Computed values

CaMgIn2 in Fm-3m, No. 225
functional: HSE06
unit-cell volume: 408.8 Å³
number of formula units Z: 4
volume per atom: 25.55 Å³

TiAl3-type Pd3In
functional: PBEsol
unit-cell volume: 125.2 Å³
number of formula units Z: 2
volume per atom: 15.65 Å³

Ag2TaNbO6 in C2/m, No. 12
functional: r²SCAN
unit-cell volume: 570.8 Å³
number of formula units Z: 4
volume per atom: 14.27 Å³

Li2Co9In3C4 in P6/mmm
functional: PBE
unit-cell volume (Z = 1): 226.1 Å³

Ca2LaSe3 in C2/m, No. 12
functional: PBEsol
unit-cell volume (Z = 2): 310.2 Å³

Zr4C2SbP in P-6m2
functional: r2SCAN-L
unit-cell volume (Z = 1): 135.3 Å³

Sr2BiH2 in I4/mmm, No. 139
functional: MACE-MPA-0 (machine-learned potential)
unit-cell volume (Z = 2): 238.8 Å³

MgCd3O4 in Pmmm, No. 47
functional: r²SCAN
unit-cell volume: 97.84 Å³
number of formula units Z: 1
volume per atom: 12.23 Å³

Hf2W3Re2 in I4/mmm
functional: r²SCAN
unit-cell volume: 234.8 Å³
number of formula units Z: 2
volume per atom: 16.77 Å³

BaHgGa2Al in I-4m2
functional: PBEsol
unit-cell volume: 228.4 Å³
number of atoms in the cell: 10

hcp Sr
functional: PBEsol
unit-cell volume: 104.9 Å³
number of atoms in the cell: 2

BAl4PSb4 in R3m, No. 160
functional: r²SCAN
unit-cell volume (hexagonal axes): 761.7 Å³
number of formula units Z: 3
volume per atom: 25.39 Å³

In3C in R-3m, No. 166
functional: r²SCAN
unit-cell volume (hexagonal axes): 822.6 Å³
number of formula units Z: 9

CoNi3Ge8 in Pm-3m, No. 221
functional: r²SCAN
unit-cell volume (Z = 1): 180.6 Å³

Hf2AlN MAX phase
functional: HSE06
unit-cell volume: 125.3 Å³
number of atoms in the cell: 8

ordered In1.5Ga0.5O3 in R3, No. 146
functional: PET-OMAD-S (machine-learned potential)
unit-cell volume (hexagonal axes): 358.0 Å³
number of atoms in the cell: 30

RuW3Ni2Cu2Al8 in Fmmm, No. 69
functional: BEEF-vdW
unit-cell volume: 896.7 Å³
number of atoms in the cell: 64

LaSc(AsO4)2 in P-3m1, No. 164
functional: r²SCAN
unit-cell volume: 175.8 Å³
number of formula units Z: 1

CaLaAg4 in Imm2, No. 44
functional: r²SCAN
unit-cell volume (Z = 2): 285.2 Å³
volume per atom: 23.77 Å³

BaHfS3 in R-3c
functional: HSE06
unit-cell volume (hexagonal axes): 739.0 Å³
number of formula units Z: 6

PbBi2S4 in R-3m
functional: rev-vdW-DF2
unit-cell volume (hexagonal axes, 21 atoms): 549.7 Å³
volume per atom: 26.17 Å³

ScOF in Imma, No. 74
functional: HSE06
unit-cell volume (Z = 4): 168.5 Å³

WNi3 in R-3m, No. 166
functional: PBEsol
unit-cell volume (hexagonal axes, 12 atoms): 139.9 Å³

Si in I-43m
functional: PBE
unit-cell volume: 1031 Å³
number of atoms in the cell: 46

NaNbS2 in P-6m2, No. 187
functional: r2SCAN+rVV10
unit-cell volume (Z = 1): 70.96 Å³

SrNiCuSi in P63mc, No. 186
functional: r²SCAN
unit-cell volume (8 atoms): 151.0 Å³
volume per atom: 18.87 Å³

β-CuCl
functional: PBE+D4
unit-cell volume (4 atoms): 77.64 Å³

Ag4In3Sn3 in P2/c, No. 13
functional: HSE06
unit-cell volume (Z = 2): 480.8 Å³
volume per atom: 24.04 Å³

Be2Cd3Se4Te in Imm2, No. 44
functional: MACE-MPA-0 (machine-learned potential)
unit-cell volume (Z = 2): 509.5 Å³

SrY2IrO6 in P21/c, No. 14
functional: r²SCAN
unit-cell volume: 275.0 Å³
number of atoms in the cell: 20

C18H12 in P21/c, No. 14
functional: r2SCAN+rVV10
unit-cell volume (Z = 2): 571.8 Å³
volume per atom: 9.530 Å³

HgCd2F6 in P-6
functional: r2SCAN+rVV10
unit-cell volume (Z = 1): 107.4 Å³
volume per atom: 11.93 Å³